## Ga3CoSc8 in P6_3mc
r2SCAN meta-GGA results
average Bader charge of Sc: 1.31 e
average Bader charge of Co: -3.22 e
average Bader charge of Ga: -2.43 e

## LaNi4As3 in P4/mmm
r2SCAN meta-GGA results
interband ε_2 at 0.5 eV: 76
interband ε_2 at 0.75 eV: 43
interband ε_2 at 1 eV: 27
interband ε_2 at 1.25 eV: 20
interband ε_2 at 1.5 eV: 17
interband ε_2 at 2 eV: 13

## SnZnCu2SeS3 in P1, Se-site F (FSe), at the chemical potential limit most favorable to the defect
r2SCAN with HSE06 band edges results
remark: further charges may be stable
formation energy at the VBM for charge state +1: 0.62 eV
formation energy at the VBM for charge state -1: 2.02 eV

## CuC2O2N2H10Cl2 in P-1
r2SCAN+rVV10 results
average self-force constant of N: 756 N/m
average self-force constant of H: 244 N/m
average self-force constant of Cu: 168 N/m
average self-force constant of C: 832 N/m
average self-force constant of O: 424 N/m
average self-force constant of Cl: 61 N/m

## Hf3Ca2S8 in C2/m
r2SCAN meta-GGA results
average Bader volume per Ca atom: 14.4 Å3
average Bader volume per Hf atom: 12.2 Å3
average Bader volume per S atom: 30.9 Å3

## Cr2PrLaO8 in I-4m2
r2SCAN+U results
in-plane (ab) hole effective mass: 4.6 m_0
hole effective mass along the c axis: 4.7 m_0

## Nb3GeC in Cmcm
r2SCAN meta-GGA results
electronic DOS in a window of about ±0.4 eV centered on the Fermi energy: 0.414 states/eV per atom

## Nb2CS MAX phase
r2SCAN meta-GGA results
crystal density: 6.91 g/cc
E_hull (compound itself excluded from the hull): 16 meV/atom
crystal binding energy relative to isolated atoms: 6.78 eV atom⁻¹
density of states at the Fermi energy: 0.44 per eV per atom